{"compound": "Zr3Os2Pt", "space_group": "P-3m1", "method": "r2SCAN", "net magnetic moment [μB/atom]": 0.0}
{"compound": "BaCaH4", "space_group": "Pmc21", "method": "r2SCAN", "volume [Å³/atom]": 15}
{"compound": "sulvanite-type Cu3NbSe4", "method": "PBE", "volume [Å³/atom]": 24}
{"compound": "BiB3S6", "space_group": "P-6c2", "method": "r²SCAN+rVV10", "net magnetic moment [μB/atom]": 0.0}
{"compound": "Mo2IrCu", "space_group": "Pmm2", "method": "r²SCAN+D3(BJ)-ATM", "formation energy [eV/atom]": 0.0}
{"compound": "PbGd2O2", "space_group": "I4/mmm", "method": "r2SCAN", "density [g/cm³]": 8.63, "energy above competing phases [meV/atom]": -20, "cohesive energy [eV/atom]": 6.02, "states at Fermi level [per eV per atom]": 0.29}
{"compound": "rock-salt ZnO", "space_group": "Fm-3m", "method": "LDA", "elastic constant C44 [GPa]": 89.29, "Poisson's ratio (Hill average)": 0.338, "longitudinal speed of sound in a polycrystal [km/s]": 6.563, "transverse speed of sound in a polycrystal [km/s]": 3.249, "elastic Debye temperature [K]": 515.0, "measured": "ZnO (P63mc): longitudinal speed of sound = 6.33 km/s, transverse speed of sound = 2.945 km/s (300 K); ZnO (wurtzite, P63mc): Poisson's ratio = 0.35 (single crystal, average computed from measured stiffnesses), Debye temperature = 419.1 K (298 K, from elastic constants, Hill average of single-crystal elastic constants, ultrasonic pulse)"}
{"compound": "KNbMoO6", "space_group": "Cc", "method": "r2SCAN", "formation energy [eV/atom]": -2.5}
{"compound": "V2F7", "space_group": "C2/c", "method": "r²SCAN+U", "volume [Å³/atom]": 14}
{"compound": "Rb3TaS4", "space_group": "I-43m", "method": "r²SCAN+rVV10", "volume [Å³/atom]": 32}
{"compound": "TlTaCl6", "space_group": "P312", "method": "PBE", "density [g/cm³]": 2.95, "energy above competing phases [meV/atom]": 6, "cohesive energy [eV/atom]": 3.69}
{"compound": "RbCu4Br5", "space_group": "F-43m", "method": "HSEsol", "calculated band gap [eV]": 2.0}